Sc2OsTl (space group P4/mmm) by r²SCAN → Sc 3d electron count per atom (filled states) 1.8, occupied Sc 3d band center relative to the Fermi level -2.15 eV, Os 5d electron count per atom (filled states) 7.1, occupied Os 5d band center relative to the Fermi level -2.28 eV, Tl 6s electron count per atom (filled states) 1.4, occupied Tl 6s band center relative to the Fermi level -7.06 eV